MgTiSnO5 (space group Cmc2_1, orthorhombic) was studied in DFT (PBEsol) (remark: doubtful), where its hole conductivity effective mass (directional harmonic mean) equals 1.681 mₑ.